DFT results

| Formula | Space group | Case | Theory | Result | measured |
|---|---|---|---|---|---|
| magnesium boron nitride | P4/mmm, No. 123 | - | DFT-r2SCAN | unit cell dimension a 3.077 Å; lattice parameter c 7.846 Å; ρ_calc 2.810 g/cm3; mean nearest-neighbor separation 1.749 Å; shortest Mg–X distance (X in the first shell) 2.016 Å; maximum first-shell bond length around magnesium 2.249 Å | Mg3BN3 (hexagonal, Mg3BN3(I), low-pressure phase, P63/mmc): density 2.4 g/cm³ (calculated from lattice parameters) |
| ZrZnPbAl | Pmmm, No. 47 | biaxial ε∥ = -2.4%, (001) plane | DFT-r2SCAN | unit cell dimension a 4.082 Å; b 4.091 Å; lattice parameter c 4.606 Å; ρ_calc 8.439 g/cm3; mean nearest-neighbor separation 2.889 Å; shortest Pb–X distance (X in the first shell) 2.889 Å | - |
| Ba6BiB3S12 | P21/c, No. 14 | - | SCAN | unit cell dimension a 12.954 Å; b 21.213 Å; lattice parameter c 8.448 Å; β angle 101.68 degrees | - |
| indium hydroxide | R-3, No. 148 | - | r2SCAN+rVV10 | unit cell dimension a 11.274 Å; lattice parameter c 6.827 Å | - |
| Ti2CSb | P63/mmc | - | DFT-r2SCAN | unit cell dimension a 3.239 Å; lattice parameter c 13.14 Å; ρ_calc 6.384 g/cm3; mean nearest-neighbor separation 2.343 Å | - |
| sphene (calcium titanium silicate) | C2/c, No. 15 | - | rev-vdW-DF2 | unit cell dimension a 6.578 Å; b 8.728 Å; lattice parameter c 7.049 Å; β angle 113.75 degrees | - |
| W | Im-3m | - | DFT-PBEsol | unit cell dimension a 3.154 Å | a = 3.165 Å (bcc, 298 K) |
| NbWIr2 | Pmmm | - | DFT-r2SCAN | unit cell dimension a 2.801 Å; b 3.907 Å; lattice parameter c 5.607 Å | - |
| NbWS2Te2 | Cm, No. 8 | - | r2SCAN+D3(BJ) | unit cell dimension a 27.20 Å; b 3.390 Å; lattice parameter c 5.882 Å; ρ_calc 7.321 g/cm3; mean nearest-neighbor separation 2.520 Å; angle β between the conventional lattice vectors a and c 94.51 degrees | - |
| altaite (lead telluride) | - | - | PBE+D3 | unit cell dimension a 6.470 Å | a = 6.45 Å (286 K) |
| C14 ScMn2 | P63/mmc, No. 194 | - | vdW-DF2 | unit cell dimension a 4.946 Å; lattice parameter c 8.321 Å | a = 5.03, c = 8.19 Å (MgZn2 type (C14)) |
| Y4HfZrN6 | C2/m | -1.2% biaxial strain in the (001) plane | DFT-r2SCAN | unit cell dimension a 5.759 Å; b 10.02 Å; lattice parameter c 5.854 Å; ρ_calc 7.397 g/cm3; mean nearest-neighbor separation 2.315 Å; shortest N–X distance (X in the first shell) 2.267 Å | - |